Computed values

formula & space group & theory & optical reflectivity R at 450 nm [%] & optical reflectivity R at 550 nm [%] & optical reflectivity R at 633 nm [%] & optical reflectivity R at 650 nm [%] \\
\hline
Ti3NiRhIrGa3 & P-6 & r2SCAN meta-GGA & 56 & 54 & 55 & 55 \\
La2YRh4Sn3 & P-4m2 & r2SCAN meta-GGA & 51 & 50 & 46 & 46 \\
CuAgZn6 & P4/mmm & r2SCAN meta-GGA & 72 & 71 & 70 & 70 \\
HfInMnTi & P4mm, #99 & r2SCAN meta-GGA & 49 & 49 & 52 & 51 \\
Ti3C2Sb & P63/mmc & r2SCAN meta-GGA & 43 & 41 & 56 & 57 \\
SrNi2P4 & I4/mmm & r2SCAN meta-GGA & 39 & 41 & 43 & 42 \\
CoGe4Ir & P4/mmm, #123 & r2SCAN meta-GGA & 50 & 51 & 54 & 56 \\
AgGa2Mg & I4/mmm, #139 & r2SCAN meta-GGA & 84 & 84 & 84 & 84 \\
CSc4 & P-3m1, #164 & r2SCAN meta-GGA & 42 & 46 & 43 & 43 \\
Ca3N & P63/mcm, #193 & r²SCAN+rVV10 & 16 & 20 & 65 & 65 \\
AcOPRh & P4/nmm, #129 & r2SCAN meta-GGA & 30 & 39 & 31 & 30 \\
AuIn3Pd12 & P4/mmm, #123 & r2SCAN meta-GGA & 56 & 60 & 62 & 62 \\
HfZrRu2 & Fm-3m & r2SCAN meta-GGA & 47 & 50 & 54 & 54 \\
Fe2GdGe2 & I4/mmm, #139 & r2SCAN meta-GGA & 40 & 46 & 51 & 52 \\
LaPt2P2 & I4/mmm & r2SCAN meta-GGA & 45 & 46 & 47 & 47 \\
Ni3Pt & P4/mmm, #123 & r2SCAN meta-GGA & 67 & 68 & 72 & 73 \\
Y3Pd3Al8 & Immm & r2SCAN meta-GGA & 52 & 54 & 60 & 61 \\
PtSiSm & I41md, #109 & r2SCAN meta-GGA & 36 & 52 & 54 & 55 \\
As2GeSY4 & P2/m, #10 & r2SCAN meta-GGA & 34 & 34 & 34 & 34 \\
CdK4MgSn2 & P-6m2, #187 & r2SCAN meta-GGA & 51 & 48 & 46 & 44 \\
PSb2Sc4Se & P2/m, #10 & r2SCAN meta-GGA & 42 & 37 & 36 & 37 \\
Ni2PdZr2 & P4/mbm, #127 & r2SCAN meta-GGA & 51 & 50 & 55 & 54 \\
Al4RhSi2Sr & P4/mmm, #123 & r2SCAN meta-GGA & 49 & 52 & 50 & 50 \\
In4IrS2 & C2/m, #12 & r²SCAN+rVV10 & 35 & 33 & 35 & 36 \\
Ag3Pd2Y3 & P-62m, #189 & r2SCAN meta-GGA & 47 & 49 & 56 & 58 \\
Cu3OZr3 & Fd-3m, #227 & r2SCAN meta-GGA & 46 & 54 & 59 & 58 \\
Au3Ga4IrSr2 & P-4m2, #115 & r2SCAN meta-GGA & 54 & 62 & 68 & 69 \\
C3MoSc2 & Pbam, #55 & r2SCAN meta-GGA & 40 & 39 & 45 & 46 \\
Ba3Ge16Rh4 & I4/mmm, #139 & r2SCAN meta-GGA & 54 & 52 & 54 & 54 \\
La2Mg3Pd2Al & Cm & r2SCAN meta-GGA & 58 & 62 & 61 & 61 \\
Ag4In2Zn & C2/m, #12 & r2SCAN meta-GGA & 75 & 75 & 77 & 78 \\
YInTe2 & R-3m & r²SCAN+rVV10 & 48 & 39 & 36 & 36 \\